First-principles data

2 nm thick TiN with Sc-decorated Σ5(210) grain boundaries
functional: PBE
solution energy of copper: 0.832 eV
migration barrier of copper: 0.978 eV
boundary energy: 1.63 J/m²

layer of TiN (thickness 2 nm) with Mg and O atoms along the Σ = 5 (210) CSL boundaries
functional: PBE
solution energy of copper: 1.11 eV
migration barrier of copper: 0.957 eV
boundary energy: 1.33 J/m²

layer of TiN (thickness 4 nm) with Zr and Cl atoms along the Σ = 5 (210) CSL boundaries
functional: PBE
solution energy of copper: 1.38 eV
migration barrier of copper: 1.12 eV
boundary energy: -0.012 J/m²